Computed values

Q: What does SCAN+rVV10 give for cubic PbZrSe₃ (Pm3̄m)?
A: The cell volume V (5 atoms) is 140.4 Å³ and the volume per atom is 28.07 Å³.

Task: estimate the r2SCAN result for hexagonal Hf₅Ge₃B (P6₃/mcm).
Answer: cell volume V (18 atoms) 310.3 Å³ and volume per atom 17.24 Å³